MgAuGa in P-62m | r2SCAN meta-GGA | cell volume (9 atoms): 159.2 Å³